DFT results

MnAl6C4 in #164, gap: HSE06, wavelength: 248, period: 100, width: 30, height: 150 by r²SCAN, with independent particles => film's refractive index n at 248 nm 3.15, film's extinction coefficient k at 248 nm 1.58